DFT results

Crystal; Space group; Method; Remark; Result
Mn2FePd6; Fmmm; WC; not the ground state; total spin moment 12.34 μB per formula unit
NaYCr2N4; I-4; r2SCAN+rVV10; -; magnetic moment 4.0 μB/formula unit
CsRbEu2Sb2; P4mm; r2SCAN+rVV10; -; net magnetic moment 14.00 μB per formula unit
NbMoAl6; C2/m; LDA; -; magnetic moment 0.25 μB per formula unit
Nb3NiSe6; P6322; RPBE; not the ground state; total spin moment 1.37 μB per formula unit
Sr4LaO(BO3)3; Cm; r2SCAN; -; net moment per formula unit 0.00 μB
EuMgBi2; I4/mmm; v2-sregTM; another spin order may be lower; total magnetic moment per formula unit 6.88 μB
W3MoAs8Te8; R3m; optB86b-vdW; -; net moment 0.00 μB/formula unit
FeCu2Co2Pt4; Cm; PBEsol; another spin order may be lower; total spin moment per formula unit 7.76 μB
MnO2; I4/m; r2SCAN+U; -; magnetic moment per formula unit 0.00 μB
CdAlON; Pmc21; r2SCAN; -; total magnetic moment 0.00 μB per formula unit
CrCu8; I4/mmm; HSE06; another spin order may be lower; net magnetic moment 4.45 μB per formula unit